Calculated properties

We ran r²SCAN + spin-orbit coupling on C₇H₁₆N₂O (P2₁2₁2) and found that its energy separation of the spin-split valence bands is 0.00 meV and its CB spin splitting is 0.00 meV. When Co2 Fe1 Se4 (Cm) is calculated with r²SCAN, the electric field gradient (EFG) V_zz at iron nuclei is -4.66 ×10²¹ V/m² and the asymmetry parameter η of the Fe EFG tensor is 0.45.